Zr2NbVN4 (P1) | SOGGA | conventional cell volume (Z = 1): 85.77 Å³
YInSc2Al2N6 (Cm) | DFT (PBEsol) | conventional cell volume: 264.3 Å³ | number of atoms in the cell: 24 | volume per atom: 11.01 Å³
Cs2BaZn2Se4 (C2/m) | BEEF-vdW | conventional cell volume (Z = 2): 630.3 Å³
TaNb2WC4 (Pmm2, orthorhombic) | DFT (PBEsol) | conventional cell volume: 88.50 Å³ | number of formula units Z: 1
ordered Ba1.5Ca0.5NF (Cm, monoclinic) | r2SCAN meta-GGA | conventional cell volume: 332.0 Å³ | number of atoms in the cell: 16 | volume per atom: 20.75 Å³
SnSi3O8 (Cmmm, orthorhombic) | PET-OMat-S (machine-learned potential) | conventional cell volume: 218.6 Å³ | number of formula units Z: 2
In3As2Sb (P3m1) | SevenNet-l3i5+D3(BJ) (machine-learned potential) | conventional cell volume (Z = 1): 184.5 Å³
hafnium phosphide (HfP) (Fm-3m, cubic) | DFT (PBEsol) | conventional cell volume (Z = 4): 140.0 Å³ | volume per atom: 17.50 Å³
Zn2GaO2N (R3m, rhombohedral) | HSE06 hybrid DFT | conventional cell volume (hexagonal axes, 18 atoms): 211.0 Å³
BaCdF4 (P4/mmm, tetragonal) | PET-MAD-S 1.6 (machine-learned potential) | conventional cell volume (Z = 1): 96.85 Å³
SrPbTi2O6 (I4mm, tetragonal) | DFT (PBEsol) | conventional cell volume: 241.8 Å³ | number of atoms in the cell: 20
Cs2CaI3Cl (Immm, orthorhombic) | PET-MAD-S 1.6 (machine-learned potential) | conventional cell volume: 651.1 Å³ | number of formula units Z: 2
Ta5Mo4Ni (P4/mmm, tetragonal) | EAM (force field) | conventional cell volume (Z = 1): 162.6 Å³
Na4BaAs2 (R-3m, rhombohedral) | DFT (PBEsol) | conventional cell volume (hexagonal axes, 21 atoms): 557.7 Å³
Nb3CrN3 (Immm, orthorhombic) | r²SCAN+rVV10 | conventional cell volume: 157.0 Å³ | number of formula units Z: 2
Sc2Zr3S7 (P-1, triclinic) | r2SCAN meta-GGA | conventional cell volume (12 atoms): 241.0 Å³
germanium phosphide (GeP) (P-3m1, trigonal) | vdW-DF-cx | conventional cell volume (4 atoms): 80.30 Å³
K2HfHF5 (Amm2, orthorhombic) | PET-OMat-S (machine-learned potential) | conventional cell volume: 250.7 Å³ | number of formula units Z: 2
In3GaTe2S2 (Cm) | r²SCAN+D3(BJ) | conventional cell volume: 489.9 Å³ | number of atoms in the cell: 16
Ni4Sn3P9 (R3, rhombohedral) | r2SCAN meta-GGA | conventional cell volume (hexagonal axes, 48 atoms): 805.9 Å³ | volume per atom: 16.79 Å³
HfSnO4 (P21/c, monoclinic) | r2SCAN meta-GGA | conventional cell volume (Z = 2): 147.6 Å³ | volume per atom: 12.30 Å³
ScTi3Sn7SbO16 (P21, monoclinic) | r2SCAN meta-GGA | conventional cell volume: 878.1 Å³ | number of formula units Z: 2
Sc2Ta3Hg2C4 (R-3m, rhombohedral) | r2SCAN meta-GGA | conventional cell volume (hexagonal axes, 33 atoms): 467.6 Å³
K2MgCoH6 (P-3m1, trigonal) | HSE06 hybrid DFT | conventional cell volume: 142.6 Å³ | number of formula units Z: 1 | volume per atom: 14.26 Å³